{"formula": "monoclinic hafnium triselenide (001) deposited on cubic zinc selenide (100)", "xc": "r2SCAN+rVV10", "work per unit area to separate the interface into two free surfaces [J m⁻²]": 0.27, "shortest nearest-neighbor distance across the interface [Å]": 3.04, "interface dipole potential step ΔV [eV]": -0.61}
{"formula": "La2AgAu3Sn4", "sg": "P-4m2", "xc": "r2SCAN meta-GGA", "CIELAB lightness L*": 79, "CIELAB a*": 0.00, "CIELAB b*": 1, "C*_ab": 1}
{"formula": "Zn4Cr3Mo(P2O7)4", "sg": "P1", "xc": "r2SCAN+U", "crystal density [g/cc]": 4.05, "energy above the convex hull of competing phases [meV/atom]": 46}
{"formula": "MnGa2TeSe3", "sg": "P1", "case": "at 600 K", "xc": "r2SCAN+rVV10", "median mean free path of heat-carrying phonons [nm]": 40, "median group speed of heat-conducting phonon modes [km/s]": 2.0, "median heat-carrier lifetime [ps]": 18}
{"formula": "SbTe2Se6", "sg": "C2/m", "case": "(40-1) surface, ending in Se over Te, Se, Se and Sb", "xc": "r2SCAN+rVV10", "WF [eV]": 5.21}
{"formula": "AgCu3O4", "sg": "P42/m", "xc": "r2SCAN meta-GGA", "convex hull distance ΔE_hull [meV/atom]": 35, "cohesion energy [eV atom⁻¹]": 3.84, "crystal density [g/cc]": 6.71}
{"formula": "K2Zn3Se4", "sg": "Ibam", "xc": "r2SCAN with independent particles and HSE06's gap", "Abbe number (ν_d)": 12.7, "variation of the optical absorption onset with polarisation [eV]": 0.07, "electronic contribution to the relative permittivity at the independent-particle level": 4.99}
{"formula": "TiPtRu2", "sg": "P4/mmm", "xc": "SOGGA", "calculated electronic band gap [eV]": 0.00}